Calculated properties

1. ZnAsP [R3m]: PBEsol unit cell volume (hexagonal axes, 9 atoms) 154.1 Å³
2. YTaO4 [P-4m2]: optB88-vdW unit cell volume 68.79 Å³, number of atoms in the cell 6